DFT results

r2SCAN predicts that Ca2Ir (C2/m) has a states at the Fermi level of 0.28 per eV per atom.